DFT results

- Y4Cu7O16 [P-1, no. 2]: DFT-r2SCAN shear modulus 63.1 GPa, Young's modulus 166 GPa, Poisson ratio 0.32, density 5.85 g/cm³, hydrostatic bulk modulus 147 GPa, universal anisotropy index 1.0